## C10H24N2O2 in No. 4
r²SCAN+rVV10 results
unit cell volume: 559.4 Å³
number of formula units Z: 2

## Ge3La2Se5Y6 in No. 166
PET-OMat-S (machine-learned potential) results
conventional cell volume (hexagonal axes): 1256 Å³
number of formula units Z: 3

## C2GePTi4 in No. 187
GGA-PBEsol results
cell volume (Z = 1): 101.4 Å³

## CoCu2Ti in No. 47
GGA-PBE results
unit-cell volume (4 atoms): 50.03 Å³

## B2CSiZn in No. 31
GGA-PBEsol results
volume of the unit cell (Z = 2): 123.6 Å³

## F6PtZn in No. 148
PET-OMat-S (machine-learned potential) results
conventional cell volume (hexagonal axes): 317.5 Å³
number of formula units Z: 3
volume per atom: 13.23 Å³

## HfO5Ti3 in No. 12
r²SCAN+U results
cell volume V (144 atoms): 1702 Å³

## GaMnSi in No. 129
GGA-PBE results
conventional cell volume: 84.78 Å³
number of formula units Z: 2

## KO6ScSn2 in No. 123
SevenNet-l3i5 (machine-learned potential) results
unit cell volume (Z = 1): 131.9 Å³
volume per atom: 13.19 Å³

## CrCs2F6K in No. 225
MS-B86bl results
unit cell volume (Z = 4): 797.6 Å³

## ClLaNiO6 in No. 149
BLYP results
remark: not the ground state; doubtful
volume of the unit cell (9 atoms): 120.8 Å³

## SiGe in P-3m1
GFN1-xTB (tight binding) results
unit-cell volume: 92.20 Å³
number of formula units Z: 2

## S4SiSn in No. 10
PET-OMAD-S+D3(BJ) (machine-learned potential) results
cell volume V: 113.9 Å³
number of formula units Z: 1

## γ-MoC in P-6m2
HSE results
unit cell volume (Z = 1): 20.24 Å³
volume per atom: 10.12 Å³

## 39R-SiC in R3m
GFN1-xTB (tight binding) results
cell volume V (hexagonal axes): 880.3 Å³
number of formula units Z: 39

## LuNSc2Zn in No. 123
PBEsol+U+D3(BJ) results
volume of the unit cell: 83.97 Å³
number of formula units Z: 1
volume per atom: 16.79 Å³